* cubic ZrO2(111) with a Sn2S3(001) overlayer: r²SCAN+rVV10 with HSE06 band edges VBM of Sn2S3 relative to ZrO2 2.82 eV, CBM of Sn2S3 relative to ZrO2 -0.951 eV
* R3m InSe(0001) on R-3c LaAlO3(0001): r²SCAN+rVV10 with HSE06 band edges VBM of InSe relative to LaAlO3 1.49 eV, CBM of InSe relative to LaAlO3 -2.63 eV